Computed values

Task: estimate the r2SCAN meta-GGA result for KGdMo2O8 in P-1.
Answer: vibrational entropy (50 K) 25 J/(mol K), vibrational entropy (100 K) 83 J/(mol K), vibrational entropy (200 K) 190 J/(mol K), vibrational entropy (298 K) 272 J/(mol K), vibrational entropy (600 K) 450 J/(mol K) and vibrational entropy (1000 K) 594 J/(mol K)

Q: What does PBEsol+DMFT give for Co4CN in Fdd2?
A: The electronic heat capacity coefficient γ is 18.552 mJ/(mol K²).

Task: estimate the r2SCAN meta-GGA result for AgAlSeS in I212121.
Answer: vibrational entropy (50 K) 25.2 J/(mol K), vibrational entropy (100 K) 56.0 J/(mol K), vibrational entropy (200 K) 104.4 J/(mol K), vibrational entropy (298 K) 138.8 J/(mol K), vibrational entropy (600 K) 204.4 J/(mol K) and vibrational entropy (1000 K) 254.8 J/(mol K)

Q: What does r2SCAN meta-GGA give for Cu5Pt4 in I4/mmm?
A: The energy above hull is 40 meV/atom, the cohesive energy is 4.83 eV/atom, the states at Fermi level is 0.66 per eV per atom, the unenhanced Sommerfeld coefficient is 14.04 mJ/(mol K²), the density is 15.29 g/cm³ and the formation energy with spin-orbit coupling is -0.131 eV/atom.

Q: What does r2SCAN meta-GGA give for IrNi2Nb in Cmcm?
A: The energy above hull is 0.0 meV/atom, the cohesive energy is 6.15 eV/atom, the states at Fermi level is 0.37 per eV per atom, the unenhanced Sommerfeld coefficient is 3.48 mJ/(mol K²), the density is 12.81 g/cm³ and the formation energy with spin-orbit coupling is -0.434 eV/atom.

Task: estimate the PBEsol+DMFT result for Co2CuAl3 in P4/mmm.
Answer: electronic heat capacity coefficient γ 7.338 mJ/(mol K²)

Task: estimate the PBEsol+DMFT result for MoNb2ZrC4 in R-3m.
Answer: electronic heat capacity coefficient γ 6.584 mJ/(mol K²)

Task: estimate the r2SCAN meta-GGA result for ScMgRh2 in Fm-3m.
Answer: energy above hull 0.0 meV/atom, cohesive energy 4.99 eV/atom, states at Fermi level 0.41 per eV per atom, unenhanced Sommerfeld coefficient 3.88 mJ/(mol K²) and density 7.32 g/cm³

Q: What does r2SCAN meta-GGA give for In3Pt4Mg in I4/mmm?
A: The energy above hull is 90 meV/atom, the cohesive energy is 4.56 eV/atom, the states at Fermi level is 0.28 per eV per atom, the unenhanced Sommerfeld coefficient is 5.28 mJ/(mol K²), the density is 13.85 g/cm³ and the formation energy with spin-orbit coupling is -0.563 eV/atom.

Task: estimate the PET-MAD, harmonic, at constant volume, on a structure that the potential relaxed and DFT didn't result for Hf2NiO6 in P321.
Answer: harmonic heat capacity at 298 K by a learned potential 166.5 J/(mol K)

Task: estimate the r2SCAN meta-GGA result for AgIrSr4 in C2/c.
Answer: energy above hull 42 meV/atom, cohesive energy 3.06 eV/atom, states at Fermi level 0.56 per eV per atom, unenhanced Sommerfeld coefficient 7.92 mJ/(mol K²), density 5.14 g/cm³ and formation energy with spin-orbit coupling -0.185 eV/atom

Task: estimate the r2SCAN meta-GGA result for TaMn3Ni12 in P4/mmm.
Answer: energy above hull 8 meV/atom, cohesive energy 4.82 eV/atom, states at Fermi level 0.55 per eV per atom, unenhanced Sommerfeld coefficient 20.8 mJ/(mol K²), density 9.55 g/cm³ and formation energy with spin-orbit coupling -0.230 eV/atom

Q: What does r2SCAN meta-GGA give for InPt6Rh2 in P4_2/mnm?
A: The energy above hull is 39 meV/atom, the cohesive energy is 5.43 eV/atom, the states at Fermi level is 1.03 per eV per atom, the unenhanced Sommerfeld coefficient is 21.78 mJ/(mol K²), the density is 17.95 g/cm³ and the formation energy with spin-orbit coupling is -0.158 eV/atom.

Q: What does r2SCAN meta-GGA give for Pa2YS3 in I4/mmm?
A: The energy above hull is 0.0 meV/atom, the cohesive energy is 6.20 eV/atom, the states at Fermi level is 1.25 per eV per atom, the unenhanced Sommerfeld coefficient is 17.70 mJ/(mol K²), the density is 8.57 g/cm³ and the formation energy with spin-orbit coupling is -1.926 eV/atom.

Task: estimate the r2SCAN meta-GGA result for MnPa4O10 in I4/m.
Answer: energy above hull 0.0 meV/atom, cohesive energy 7.44 eV/atom, states at Fermi level 0.40 per eV per atom, unenhanced Sommerfeld coefficient 14.1 mJ/(mol K²), density 9.71 g/cm³ and formation energy with spin-orbit coupling -3.650 eV/atom

Task: estimate the r2SCAN meta-GGA result for Ga2ZnGeN4 in I-42m.
Answer: isochoric heat capacity (50 K) 16.0 J/(mol K), isochoric heat capacity (100 K) 52.8 J/(mol K), isochoric heat capacity (200 K) 105.6 J/(mol K), isochoric heat capacity (298 K) 140.0 J/(mol K), isochoric heat capacity (600 K) 180.0 J/(mol K) and isochoric heat capacity (1000 K) 192.0 J/(mol K)

Task: estimate the r2SCAN meta-GGA result for Zn3Cu2La in P6/mmm.
Answer: energy above hull 0.0 meV/atom, cohesive energy 3.00 eV/atom, states at Fermi level 0.47 per eV per atom, unenhanced Sommerfeld coefficient 6.72 mJ/(mol K²) and density 7.61 g/cm³

Q: What does r²SCAN+rVV10 give for AuBa2N in R-3m?
A: The vibrational entropy (50 K) is 44.8 J/(mol K), the vibrational entropy (100 K) is 90.4 J/(mol K), the vibrational entropy (200 K) is 149.6 J/(mol K), the vibrational entropy (298 K) is 187.2 J/(mol K), the vibrational entropy (600 K) is 255.6 J/(mol K) and the vibrational entropy (1000 K) is 306.4 J/(mol K).

Task: estimate the PBEsol+DMFT at 600 K with a fixed double counting result for Cr3S4-type tricobalt tetraselenide (Co3Se4) (double counting: fixed, bands: pbesol, kelvin: 600).
Answer: magnetic ions' share of the states at the poorer edge of the gap by DMFT, taken as 0 if there is no gap or a wide band sets it 0.00 % and electronic heat capacity coefficient by DMFT 14.28 mJ/(mol K²)

Q: What does r²SCAN, harmonic give for Ga3O4 in C2/m?
A: The ratio of the lowest phonon gap's upper edge to its lower (1 if there is no gap) by r2SCAN is 1, the zero-point energy by r2SCAN is 70.4 meV per atom and the vibrational entropy at 298 K by r2SCAN is 128.1 J/(mol K).

In experiments on Pt3Si (phase not stated), the formation enthalpy is -211 kJ/mol (298 K). In experiments on Pt3Si (α, low-temperature, GePt3 type, C2/m), the density is 17.56 g/cm³.
Q: What does r2SCAN meta-GGA give for Pt3Si in P4/mbm?
A: The energy above hull is 134 meV/atom, the cohesive energy is 5.90 eV/atom, the states at Fermi level is 0.17 per eV per atom, the unenhanced Sommerfeld coefficient is 1.60 mJ/(mol K²), the density is 17.31 g/cm³ and the formation energy with spin-orbit coupling is -0.434 eV/atom.

Task: estimate the r2SCAN meta-GGA result for Ag4La3Ba in P4/mmm.
Answer: energy above hull 45 meV/atom, cohesive energy 3.39 eV/atom, states at Fermi level 0.77 per eV per atom, unenhanced Sommerfeld coefficient 14.48 mJ/(mol K²) and density 7.05 g/cm³

Q: What does DFT (PBEsol) give for Ga3PAsSb in Cm?
A: The lowest optical phonon at the zone centre (negative if imaginary) is 62.11 cm⁻¹, the mean linear thermal expansion coefficient at 300 K is 5.593 10⁻⁶/K, the mean Grüneisen parameter at 300 K is 0.686, the heat capacity at constant pressure at 300 K is 138.66 J/(mol K) and the entropy at 298.15 K is 198.90 J/(mol K).

Task: estimate the PBEsol+DMFT result for MoHfS2Te2 in P3m1.
Answer: electronic heat capacity coefficient γ 6.468 mJ/(mol K²)

Task: estimate the r2SCAN meta-GGA result for PtCo2S4 in Fd-3m.
Answer: vibrational entropy (50 K) 12.6 J/(mol K), vibrational entropy (100 K) 44.1 J/(mol K), vibrational entropy (200 K) 115.5 J/(mol K), vibrational entropy (298 K) 172.9 J/(mol K), vibrational entropy (600 K) 285.6 J/(mol K) and vibrational entropy (1000 K) 373.1 J/(mol K)

Q: What does r2SCAN meta-GGA give for PdIrTeO6 in P-31c?
A: The energy above hull is 86 meV/atom, the cohesive energy is 4.17 eV/atom, the states at Fermi level is 0.34 per eV per atom, the unenhanced Sommerfeld coefficient is 7.11 mJ/(mol K²), the density is 8.21 g/cm³ and the formation energy with spin-orbit coupling is -0.782 eV/atom.

Task: estimate the PBEsol+DMFT result for CoCrTi2 in P4/mmm.
Answer: electronic heat capacity coefficient γ 10.408 mJ/(mol K²)

Task: estimate the r2SCAN meta-GGA result for Ta2Fe3Si in P63/mmc.
Answer: energy above hull 0.0 meV/atom, cohesive energy 6.14 eV/atom, states at Fermi level 0.98 per eV per atom, unenhanced Sommerfeld coefficient 13.86 mJ/(mol K²), density 11.71 g/cm³ and formation energy with spin-orbit coupling -0.377 eV/atom

Q: What does r2SCAN meta-GGA give for AlIn3Sr6 in P2_1/m?
A: The energy above hull is 68 meV/atom, the cohesive energy is 2.51 eV/atom, the states at Fermi level is 0.30 per eV per atom, the unenhanced Sommerfeld coefficient is 7.1 mJ/(mol K²) and the density is 4.17 g/cm³.

Q: What does PBEsol+DMFT give for Zr3NbSe8 in R-3m?
A: The electronic heat capacity coefficient γ is 12.94 mJ/(mol K²).

Q: What does r2SCAN meta-GGA give for CuGe3P4 in Pmn21?
A: The energy above hull is 62 meV/atom, the cohesive energy is 3.69 eV/atom, the states at Fermi level is 0.13 per eV per atom, the unenhanced Sommerfeld coefficient is 2.40 mJ/(mol K²) and the density is 4.32 g/cm³.

Q: What does r2SCAN meta-GGA give for BaSr3Zn in Pm-3m?
A: The energy above hull is 45 meV/atom, the cohesive energy is 1.82 eV/atom, the states at Fermi level is 0.56 per eV per atom, the unenhanced Sommerfeld coefficient is 6.65 mJ/(mol K²) and the density is 3.00 g/cm³.